Computed values

compound, space group, theory, result
Ruddlesden–Popper Li2SrNb2O7, Cmcm, r2SCAN, m_h* (∥ c) 3.1 mₑ; effective hole mass parallel to b 5.5 mₑ; effective mass of holes in the a direction 7.8 mₑ
C8H8Cl3N3O4S2, P-1, r2SCAN+rVV10, hole effective mass at 23° from [1−10] 10 mₑ; m_h at 19° to the (001) plane normal 26 mₑ
Cs2RbK2CuSb2, R-3m, r2SCAN+rVV10, basal-plane hole effective mass 4.0 mₑ; m_h* (∥ c) 1.7 mₑ
Rb2Be3Se4, Ibam, r2SCAN, effective mass of holes in the a direction 0.98 mₑ; effective hole mass parallel to b 1.3 mₑ; m_h* (∥ c) 8.1 mₑ
LiCrV2O7, C2, r2SCAN+U, effective mass of holes at 19° to the c-axis 2.5 mₑ; effective hole mass parallel to b 4.8 mₑ; hole eff. mass (19° from bc-plane normal) 5.0 mₑ
SnF2, Cc, r2SCAN+rVV10, effective mass of holes at 10° to the c-axis 0.52 mₑ; hole eff. mass (10° from bc-plane normal) 4.2 mₑ; effective hole mass parallel to b 5.9 mₑ
K2SrNpF8, Pmmm, r2SCAN, effective mass of holes in the a direction 9.9 mₑ
V2O3(SO4)2, P21/c, r2SCAN, m_h* (∥ c) 4.0 mₑ; effective hole mass parallel to b 17 mₑ
Tl2SnAs2O6, P-3m1, r2SCAN+rVV10, basal-plane hole effective mass 6.0 mₑ; m_h* (∥ c) 0.64 mₑ
wadsleyite (Mg2SiO4), Imma, r2SCAN, effective mass of holes in the a direction 0.85 mₑ
Li2USe3, Cmmm, r2SCAN, effective mass of holes in the a direction 3.6 mₑ; m_h* (∥ c) 6.0 mₑ; effective hole mass parallel to b 13 mₑ
Ti3BrCl7, P1, r2SCAN+U+rVV10, hole mass m_h at 2° off the b-axis 8.7 mₑ
Cu(C2SO4F3)2·4H2O, P-1, r2SCAN+rVV10, effective mass of holes in the a direction 14 mₑ
RbTl2Al3F12, R-3m, r2SCAN, basal-plane hole effective mass 16 mₑ; m_h* (∥ c) 17 mₑ
Li2Cu5Si4O14, P-1, r2SCAN, hole effective mass at 20° from [101] 5.1 mₑ; hole effective mass at 20° from [1−1−1] 7.5 mₑ; hole mass m_h at 20° off the b-axis 12 mₑ
BiSbO3, C2/c, r2SCAN, effective hole mass parallel to b 0.94 mₑ; m*_h (∥ [101]) 1.1 mₑ; hole effective mass at 2° from [10−1] 4.2 mₑ
SbPS4, P21/m, r2SCAN+rVV10, effective hole mass parallel to b 0.16 mₑ; effective mass of holes at 12° to the c-axis 1.7 mₑ; hole eff. mass (12° from bc-plane normal) 5.3 mₑ
B2TeO6, P21/c, r2SCAN, effective mass of holes at 2° to the c-axis 18 mₑ; effective hole mass parallel to b 21 mₑ; hole eff. mass (2° from bc-plane normal) 42 mₑ
CsLuF4, Cmcm, r2SCAN, effective mass of holes in the a direction 27 mₑ; m_h* (∥ c) 38 mₑ
Nd4Zr3O12, P-1, r2SCAN, hole effective mass at 11° from [110] 3.5 mₑ; hole effective mass at 17° from [1−1−1] 6.5 mₑ; hole effective mass at 6° from [1−11] 14 mₑ
YAuS2, R-3m, r2SCAN+rVV10, basal-plane hole effective mass 0.75 mₑ; m_h* (∥ c) 0.39 mₑ
AgTaS3, Pnma, r2SCAN, effective hole mass parallel to b 0.76 mₑ; effective mass of holes in the a direction 1.5 mₑ; m_h* (∥ c) 3.6 mₑ
Rb2ScInO4, P-3m1, r2SCAN, basal-plane hole effective mass 3.0 mₑ; m_h* (∥ c) 36 mₑ
C18H14Te, C2/c, r2SCAN+rVV10, m_h* (∥ c) 1.7 mₑ; effective hole mass parallel to b 2.7 mₑ
Na2Hg2PoO6, C2/m, r2SCAN, hole effective mass at 16° from [101] 2.1 mₑ; hole effective mass at 15° from [10−1] 6.5 mₑ; effective hole mass parallel to b 10 mₑ
RbLiRhF6, P312, r2SCAN, basal-plane hole effective mass 17 mₑ; m_h* (∥ c) 45 mₑ
C6H14O9, C2/c, r2SCAN+rVV10, effective mass of holes at 15° to the c-axis 4.1 mₑ; hole eff. mass (15° from bc-plane normal) 6.3 mₑ; effective hole mass parallel to b 13 mₑ
Sc2Te3, C2/c, r2SCAN+rVV10, effective mass of holes at 6° to the c-axis 0.16 mₑ; effective hole mass parallel to b 0.30 mₑ; hole eff. mass (6° from bc-plane normal) 0.38 mₑ
LiBiCu2O4, P4/nmm, r2SCAN, basal-plane hole effective mass 1.5 mₑ; m_h* (∥ c) 3.7 mₑ
Ba2Mn(BO3)2, C2/m, r2SCAN+U, hole effective mass m_h* at 5° from [100] 15 mₑ; effective hole mass parallel to b 18 mₑ; m_h at 5° to the (001) plane normal 36 mₑ
Na2CuRhF8, P-1, r2SCAN, m_h* (∥ c) 17 mₑ
C12H12N6O4, P-1, r2SCAN+rVV10, hole mass m_h at 9° off the b-axis 5.5 mₑ; hole eff. mass (9° from bc-plane normal) 27 mₑ; effective mass of holes at 8° to the c-axis 42 mₑ